## PbSnTa2S4 in P-3m1
isotropic Eliashberg theory in PBEsol results
superconducting critical temperature T_c from the isotropic Eliashberg equations: 0.0 K

## Heusler LuPd₂In
isotropic Eliashberg theory in PBEsol results
superconducting critical temperature T_c from the isotropic Eliashberg equations: 0.3 K

## Ca₃Zn in Cmcm, no. 63
isotropic Eliashberg theory in PBEsol results
superconducting critical temperature T_c from the isotropic Eliashberg equations: 0.0 K

## Zn8Al in R-3m
isotropic Eliashberg theory in r2SCAN results
superconducting critical temperature T_c from the isotropic Eliashberg equations: 0.7 K

## Nb2ReOs in Fm-3m
isotropic Eliashberg theory in PBEsol results
superconducting critical temperature T_c from the isotropic Eliashberg equations: 10.5 K

## LiCaAl in Imma
isotropic Eliashberg theory in PBEsol results
superconducting critical temperature T_c from the isotropic Eliashberg equations: 0.0 K

## Y₂B₃C₂ in Cmmm, no. 65
isotropic Eliashberg theory in r2SCAN results
superconducting critical temperature T_c from the isotropic Eliashberg equations: 3.6 K

## A15 Nb₃Sn in Pm3̄n, no. 223
isotropic Eliashberg theory in PBEsol results
superconducting critical temperature T_c from the isotropic Eliashberg equations: 33.7 K
experimental value: superconducting temperature = 18.05 K (A15)

## KRh₆Sb₄ in P6̄m2, no. 187
isotropic Eliashberg theory in PBEsol results
superconducting critical temperature T_c from the isotropic Eliashberg equations: 0.0 K

## BaTaO₃ in Pm3̄m, no. 221
isotropic Eliashberg theory in PBEsol results
superconducting critical temperature T_c from the isotropic Eliashberg equations: 0.0 K

## Y₃Ag₂Al₇ in R3̄m, no. 166
isotropic Eliashberg theory in PBEsol results
superconducting critical temperature T_c from the isotropic Eliashberg equations: 0.0 K

## BaLa₃Bi₄ in Pm3̄m, no. 221
isotropic Eliashberg theory in PBEsol results
superconducting critical temperature T_c from the isotropic Eliashberg equations: 0.0 K

## SrAl₂Si₂ in I4/mmm, no. 139
isotropic Eliashberg theory in r2SCAN results
superconducting critical temperature T_c from the isotropic Eliashberg equations: 0.0 K
experimental value: SrAl2Si2 (122 type): superconducting temperature = 4.6 K (synthesized at high pressure)

## LaAgBi2 in P4/nmm
isotropic Eliashberg theory in PBEsol results
superconducting critical temperature T_c from the isotropic Eliashberg equations: 0.0 K

## Li₃MgB₄ in P6̄m2, no. 187
isotropic Eliashberg theory in r2SCAN results
superconducting critical temperature T_c from the isotropic Eliashberg equations: 5.3 K

## Cu2SeS in P-4m2
isotropic Eliashberg theory in PBEsol results
superconducting critical temperature T_c from the isotropic Eliashberg equations: 1.7 K

## TiMo in Fd3̄m, no. 227
isotropic Eliashberg theory in PBEsol results
superconducting critical temperature T_c from the isotropic Eliashberg equations: 12.6 K
experimental value: Ti0.5Mo0.5 (alloy, β, Im-3m): superconducting temperature = 1.8 K (polycrystal, quenched from 1100 °C, magnetic)

## LiYPt₂As₂ in P6₃/mmc, no. 194
isotropic Eliashberg theory in PBEsol results
superconducting critical temperature T_c from the isotropic Eliashberg equations: 2.4 K

## LaDyAl₄ in F4̄3m, no. 216
isotropic Eliashberg theory in r2SCAN results
superconducting critical temperature T_c from the isotropic Eliashberg equations: 11.6 K

## LaPt in Cmcm, no. 63
isotropic Eliashberg theory in PBEsol results
superconducting critical temperature T_c from the isotropic Eliashberg equations: 0.1 K

## NaSrAg₄ in F4̄3m, no. 216
isotropic Eliashberg theory in PBEsol results
superconducting critical temperature T_c from the isotropic Eliashberg equations: 0.0 K

## NaPdH₂ in P4/mmm, no. 123
isotropic Eliashberg theory in PBEsol results
superconducting critical temperature T_c from the isotropic Eliashberg equations: 0.0 K

## Ti₂MoB₂ in Cmmm, no. 65
isotropic Eliashberg theory in PBEsol results
superconducting critical temperature T_c from the isotropic Eliashberg equations: 0.8 K

## LiCaCu₂As₂ in P3̄m1, no. 164
isotropic Eliashberg theory in PBEsol results
superconducting critical temperature T_c from the isotropic Eliashberg equations: 0.0 K